## Ti-Nb-Mo compound TiNbMo2 (Fm-3m, no. 225)
r2SCAN results
mass per unit volume: 8.54 g/cc
crystal binding energy relative to isolated atoms: 5.67 eV atom⁻¹
density of states at the Fermi level: 1.13 per eV per atom

## TbDyO2Cl2 (Pmma, no. 51)
PBE results
remark: 4f moments left out
total magnetic moment per atom: 0.00 μB per atom

## magnesium tin phosphide (MgSnP2) (I-42d, no. 122)
r2SCANh results
computed E_g: 2.29 eV

## Cu2O(PO4) (C2/c, no. 15)
r2SCAN results
maximum local moment m_max: 0.86 μ_B
μ_0M: 0.14 T
abs((N_↑ − N_↓)/(N_↑ + N_↓)) at E_F: 100 %

## zirconium molybdenum silicide (ZrMoSi2) (R-3m, no. 166), at the lattice parameters of ZrTaSi2
PBEsol results
compression modulus: 125 GPa

## t-HfO2, at 5 GPa
HSE06@PBE results
computed direct band gap: 6.560 eV
measured: HfO2 (phase not stated) at ambient pressure: smallest direct gap = 5.9 eV

## ScTeCl (Pmmn, no. 59)
vdW-DF3-opt2 results
interlayer slip barrier per unit area: 1.10 meV/Å^2
interlayer slip barrier (harder-to-shear interface if there are two): 1.10 meV/Å^2

## Nb4O5Cl8 (C2)
HSE06 results
computed E_g: 1.83 eV

## calcium chromium oxide (CaCrO2) (P4/mmm, no. 123)
r2SCAN+U results
mass per unit volume: 4.25 g/cc

## silver magnesium fluoride (AgMgF5) (C2/c, no. 15)
HSE06 results
computed E_g^dir: 3.26 eV

## MnTiF6 (R-3)
PBE results
E_form: -3.04 eV atom⁻¹

## titanium molybdenum aluminum carbide (TiMoAlC) (P-3m1, no. 164)
PBEsol results
lowest ω_opt(Γ) (< 0 if imaginary): 94.73 cm-1

## K3Lu(O2)3 (P-62m, no. 189)
HSE06 results
computed E_g^dir: 4.29 eV
mass per unit volume: 3.33 g/cc
formation energy with respect to competing phases: 253 meV per atom

## BeCN2 (R3m, no. 160)
HSE06 results
computed E_g^dir: 2.69 eV

## Ag2S (Pn-3m)
PBEsol results
remark: doubtful
mean nearest-neighbor separation: 2.306 Å
lattice parameter a: 5.326 Å
mean Ag-site bond distance (CN = 2): 2.306 Å

## Na2OsTaO6 (P21/c), transition: Néel
r2SCAN linear response results
Curie-Weiss temperature from linear response: -836 K
magnon bandwidth from linear-response theory: 270 meV
spin-wave velocity (linear response): 108.9 km s⁻¹

## L10 AgPd
PBE results
V/N: 16.5 A^3/atom

## magnesium vanadium oxide (Mg2VO4) (Imma, no. 74)
r2SCAN results
mass per unit volume: 3.70 g/cc
crystal binding energy relative to isolated atoms: 5.62 eV atom⁻¹
measured: Mg2VO4 (spinel, Fd-3m): density = 3.66 g/cm³ (X-ray density)

## matlockite-type CaHCl
r2SCAN results
computed E_g: 4.25 eV

## NaHSe (Ama2, no. 40)
HSE06 results
computed E_g^dir: 3.32 eV

## Li-Cu-Al compound LiCu2Al (Fm-3m, no. 225)
r2SCAN results
near-Fermi-level density of states (DOS, window half-width ≈ 0.2 eV): 0.263 states/eV per atom
average band velocity magnitude at E_F: 11.56 10⁵ m/s

## barium strontium cadmium antimonide (BaSrCdSb2) (Cmc21, no. 36)
r2SCAN+rVV10 results
static ε_r: 16.8

## Mg-Pb-Bi compound Mg5PbBi2 (R3m, no. 160)
r2SCAN results
V/N: 28.2 A^3/atom

## Mg-Hg compound Mg5Hg (P2/m, no. 10)
PBEsol results
E_form: -0.11 eV atom⁻¹